First-principles data

| formula | theory | remark | result |
|---|---|---|---|
| ZrSeS on WSTe | r²SCAN+rVV10 | unreliable, as it has next to no gap | binding energy Eb 16.58 meV/Å²; d_int 3.577 Å; interfacial dipole step ΔV 0.595 eV |
| monolayer PtTeS stacked on monolayer phosphorene | r²SCAN+rVV10 | unreliable, as it has next to no gap | binding energy Eb 19.28 meV/Å²; d_int 3.241 Å; interfacial dipole step ΔV 0.328 eV |
| WTe2 on MoTeS | r²SCAN+rVV10 | unreliable, as it has next to no gap | binding energy Eb 18.1 meV/Å²; d_int 3.56 Å; interfacial dipole step ΔV -0.229 eV |
| PtTe2 on Mo0.5W0.5Te2 | r²SCAN+rVV10 | - | binding energy Eb 15.7 meV/Å²; d_int 3.82 Å; interfacial dipole step ΔV 0.104 eV |
| WSe2 on PbI2 | r²SCAN+rVV10 | - | binding energy Eb 11.84 meV/Å²; d_int 3.656 Å; interfacial dipole step ΔV 0.04 eV |
| HfS2 on Mo0.75W0.25Se2 | r²SCAN+rVV10 | - | binding energy Eb 15.59 meV/Å²; d_int 3.442 Å; interfacial dipole step ΔV 0.06 eV |
| monolayer antimonene stacked on monolayer MoS2 | r²SCAN+rVV10 | - | binding energy Eb 13.91 meV/Å²; d_int 3.583 Å; interfacial dipole step ΔV -0.08 eV |
| monolayer MoO3 stacked on monolayer GaSe | r²SCAN+rVV10 | unreliable, as it has next to no gap | binding energy Eb 9.49 meV/Å² |